Computed values

DFT (r2SCAN) run on chalcopyrite magnesium silicon phosphide finished: square root of the 1D mean-square displacement of Mg at 0 K = 6.0 pm, square root of the 1D mean-square displacement of Mg at 300 K = 10.6 pm, square root of the 1D mean-square displacement of Si at 0 K = 4.8 pm, square root of the 1D mean-square displacement of Si at 300 K = 8.1 pm, square root of the 1D mean-square displacement of P at 0 K = 5.0 pm, square root of the 1D mean-square displacement of P at 300 K = 8.7 pm
DFT (r2SCAN) run on BaSrMgTeO6 (F-43m) finished: square root of the 1D mean-square displacement of Te at 0 K = 2.7 pm, square root of the 1D mean-square displacement of Te at 300 K = 5.0 pm, square root of the 1D mean-square displacement of Ba at 0 K = 3.3 pm, square root of the 1D mean-square displacement of Ba at 300 K = 6.7 pm
DFT (r2SCAN) run on Cu2BeSnTe4 (I-4) finished: square root of the 1D mean-square displacement of Be at 0 K = 7.2 pm, square root of the 1D mean-square displacement of Be at 300 K = 11.4 pm, square root of the 1D mean-square displacement of Cu at 0 K = 5.2 pm, square root of the 1D mean-square displacement of Cu at 300 K = 12.4 pm, square root of the 1D mean-square displacement of Sn at 0 K = 3.9 pm, square root of the 1D mean-square displacement of Sn at 300 K = 10.0 pm